Calculated properties

DFT (PBEsol) gives Zr5CrN6 (Pmmm) (remark: another spin order may be lower) a magnetic moment per formula unit of 2.53 μB.
WC gives CdMoF6 (R-3) a total magnetic moment per formula unit of 2.0 μB.